Simulation summary

We ran r2SCAN+U shifted to the HSE06 gap on SrLaFeVO6 in P1 and found that its refractive index at 589 nm approximately along c* is 2.32, its real part of the refractive index at 589 nm with the electric field 27° off the a axis is 2.35 and its index of refraction at 28° to the b-axis for a wavelength of 589 nm is 2.39.

When C3H7BaN3O3S3 in P21/c is calculated with r2SCAN+rVV10, the E_hull is 86 meV/atom, the cohesion energy is 4.43 eV/atom and the theoretical density is 2.49 g/cm^3.

When MgZrPtZn in #216 is calculated with DFT (r2SCAN), the DOS at EF with SOC is 0.45 per eV per atom and the E_coh with spin-orbit coupling is 4.19 eV/atom.

We ran BEEF-vdW on NpPt₂Ge₂ in #139 (remark: not the ground state) and found that its mean atomic volume is 19.3 A^3/atom.